Simulation summary

hexagonal Sc3AsSe6 in P6_3/mcm, #193 by r²SCAN+rVV10 → net magnetic moment 0.00 μB/formula unit
triclinic Ru3Ga2Ge3 in P-1, #2 by DFT-r2SCAN → total magnetization per formula unit 0.00 μB
CeCr2Si2C in P4/mmm by DFT-r2SCAN → net moment 3.7 μB/formula unit
triclinic Mn2FeMoO6 in P1, #1 by r²SCAN+U → net magnetic moment 4.0 μB per formula unit
Ni2Bi3 in C2/m by DFT-r2SCAN → net moment per formula unit 0.00 μB
orthorhombic Sr4Fe2Ga2O11 in Fmmm, #69 by r²SCAN+U (remark: the magnetic order is undecided) → total magnetic moment per formula unit 8.00 μB
Ta4MnS8 in P63/mmc by DFT-PBE → total magnetic moment per formula unit 4.05 μB
monoclinic Mn(SO4)(OH) in C2/c, #15 by r²SCAN+U → net moment 0.00 μB/formula unit
Mn7Pt in P4/mmm by DFT-PBEsol (remark: not the ground state; doubtful) → magnetic moment 2.71 μB/formula unit
orthorhombic Ni6IrCu in Cmmm, #65 by DFT-r2SCAN → total spin moment 4.57 μB per formula unit
cubic MnSn3Te4 in Pm-3m, #221 by DFT-r2SCAN → net magnetic moment 0.00 μB/formula unit
Ag4GaTa3O12 in P21/m by DFT-r2SCAN → magnetic moment 2.0 μB per formula unit
monoclinic Cu2ZnB2S5 in C2, #5 by DFT-r2SCAN → total spin moment per formula unit 0.00 μB
tetragonal BiTaO4 in I4_1/a, #88 by DFT-r2SCAN → magnetic moment 0.00 μB/formula unit
BaFe6Co6B6 in R-3m by DFT-r2SCAN → total magnetic moment 18.90 μB/formula unit
orthorhombic K2SiTe3 in Cmc2_1, #36 by DFT-r2SCAN → total magnetization per formula unit 0.00 μB